rhombohedral CaLaAsTe in R3m, no. 160 was studied in r2SCAN and r2SCAN+rVV10, where its max. EO coefficient rij equals 1.74 pm/V, its largest EO figure of merit n³r equals 43.4 pm/V and its max. EO figure of merit n³r/εr (εr parallel to the field) equals 2.62 pm/V.
tetragonal ordered Hf0.5Ti2.5Sb in P-4m2, no. 115 was studied in r2SCAN meta-GGA, where its formation energy from the elements equals -0.40 eV/atom.
Within r2SCAN meta-GGA, tetragonal ZrAu4 in I4/m, no. 87 is found to have a DOS at EF with SOC of 0.30 per eV per atom.
Within PBEsol+DMFT at 600 K with U = 7.8 eV and a fixed double counting, paramagnetic, tetragonal VNi in P4/mmm, no. 123 (u: 7.8, double counting: fixed, bands: pbesol, kelvin: 600) is found to have a paramagnetic DMFT band gap of 0.0 eV, a DMFT mass renormalization of 1.49, a γ per formula unit (DMFT) of 6.5 mJ/(mol K²), a largest dynamically screened local magnetic moment along a single axis in the paramagnetic phase (DMFT) of 0.32 Bohr magnetons and a highest DMFT-calculated instantaneous local moment along the quantization axis of 1.97 Bohr magnetons.
Within r2SCAN meta-GGA, orthorhombic Ti4RhCu in Cmmm, no. 65 is found to have a Ti 3d projected DOS at the Fermi level (states/eV per Ti atom) of 0.46, a Rh 4d projected DOS at the Fermi level (states/eV per Rh atom) of 0.29 and a Cu 3d projected DOS at the Fermi level (states/eV per Cu atom) of 0.082.
Ag vacancy in Ag2GaAlTe4 in I-4 (site 2c at 0 0.5 0.25) was studied in HSE06 hybrid DFT, where its acceptor level (-/0) above Ev equals 0.05 eV and its acceptor level (-/0) below Ec equals 1.59 eV.
Within r2SCAN+rVV10, rhombohedral NaAg2AcCl6 in R3, no. 146 is found to have a n(Ag 4d) per atom summed over filled states of 9.9, a silver 4d band centre (filled states only, valence band top at zero) of -1.92 eV, a n(Ac 6d) per atom summed over filled states of 1.5, a n(Ac 5f) per atom summed over filled states of 0.4, an actinium 5f band centre (filled states only, valence band top at zero) of -2.66 eV and a n(Cl 3p) per atom summed over filled states of 5.5.
Within r2SCAN meta-GGA, the (101) surface of Sr3AlO4F in I4/mcm (ending in half a plane of O2F over Sr, O, SrAl, O, Sr, O2F and Sr) is found to have an offset of occupied surface levels above the VB edge of 0.27 eV, a bulk CBM minus lowest unoccupied surface-state energy of 1.35 eV and a directionally averaged tensile surface stress of 0.8 N/m.
monoclinic Au4InSb in Cm, no. 8 was studied in r2SCAN meta-GGA, where its unscreened Drude plasma frequency ħω_p equals 5.65 eV, its minimum unscreened ħω_p over polarizations equals 3.20 eV, its lowest plasmon frequency equals 10.49 eV, its plasmonic figure of merit −ε′/ε″ at 633 nm equals 0.68, its fraction of incident sunlight absorbed by an opaque specimen equals 29 % and its visible light transmission (VLT) through a 10 nm film equals 21 %.
orthorhombic Cu3MgO4 in Pmm2, no. 25 was studied in HSE06 hybrid DFT, where its magnitude of the largest Cu magnetic moment within atomic spheres equals 0.75 Bohr magnetons and its magnitude of the largest O magnetic moment within atomic spheres equals 0.12 Bohr magnetons.
monoclinic In5Cl4F3 in C2/m, no. 12 was studied in r2SCAN+rVV10, where its energy above the ground-state hull equals 47 meV per atom, its energy of cohesion equals 3.34 eV/atom and its D_calc equals 4.28 g/cm³.
Within r2SCAN meta-GGA, Y2Mn3RuGe4 in P-4m2 is found to have a DOS(EF) of 0.31 per eV per atom.
tetragonal ordered AlSb0.8P0.2 in I4/mmm, no. 139 was studied in r2SCAN+rVV10, where its formation energy from the elements equals 0.00 eV/atom.
Mg2ZnTe3 in Cc was studied in r2SCAN+rVV10, where its n(Zn 3d) per atom summed over filled states equals 10, its zinc 3d band centre (filled states only, valence band top at zero) equals -6.37 eV, its n(Te 5s) per atom summed over filled states equals 1.9, its tellurium 5s band centre (filled states only, valence band top at zero) equals -10.32 eV, its n(Te 5p) per atom summed over filled states equals 5.2 and its tellurium 5p band centre (filled states only, valence band top at zero) equals -1.70 eV.
Within r2SCAN meta-GGA, tetragonal Sr2Ag3ZnSn4 in P-4m2, no. 115 is found to have a n(Sn 5p) per atom summed over filled states of 3.4 and a mean energy of the filled tin 5p states measured from the Fermi level of -2.48 eV.
Within r2SCAN+rVV10, against HSE06's band edges, the point defect H_i in rhombohedral Be2GaAlSbAsTe2 in R3m, no. 160 is found to have a donor energy level below the bottom of the conduction band of 1.29 eV, an acceptor level position above Ev of 0.06 eV, a deepest defect level measured from the nearest band edge of 0.06 eV and an E_f(H_i⁺, EF = E_VBM) of 1.69 eV.
Within r2SCAN meta-GGA, cubic Sc4Rh7Sb6 in Im-3m, no. 229 is found to have an unscreened Drude plasma frequency ħω_p of 2.43 eV, a lowest plasmon frequency of 18.64 eV, a fraction of incident sunlight absorbed by an opaque specimen of 48 %, a visible light transmission (VLT) through a 10 nm film of 24 % and an average interband dielectric loss factor ε″ over the 800–2500 nm band of 27.
monoclinic Ca5VO6 in C2/m, no. 12 was studied in r2SCAN+U, where its cv at 298 K equals 0.714 J/(g K).
Within HSE06 hybrid DFT, hexagonal CoPt5(10-10) in P-62m, no. 189 (12.3 Å film) is found to have a work function of 5.00 eV.
Within r2SCAN meta-GGA, a-HfSiO4 covered by largely disordered AuSr (remark: a learned potential made the glass) is found to have an electrode work function (WF) after interface cleavage of 2.576 eV and a work of adhesion Wad for rigid separation of 2.314 J m-2.
orthorhombic ordered BeTe0.5Se0.5 in Cmmm, no. 65 was studied in PBE0 (remark: doubtful: it includes the strain energy of another functional's geometry), where its mixing enthalpy with respect to P42/mnm BeSe and P42/mnm BeTe equals 22.51 meV per atom.
Within r2SCAN meta-GGA, tetragonal YPt6In in P4/mmm, no. 123 is found to have an average interband dielectric loss factor ε″ over the 800–2500 nm band of 34.
Within HISS, monoclinic Gd2SCl4(001) in C2/c, no. 15 (3.4 Å film) is found to have a maximum spin magnetic moment on a single atom of 6.989 Bohr magnetons.
Within HSE06 hybrid DFT, F_i–B_Si in zinc-blende Si0.5Ge0.5 (an ordered alloy) (remark: B_Si–F_i can rearrange into a lower defect) is found to have a spin magnetic moment in the -2 charge state of 0 Bohr magnetons.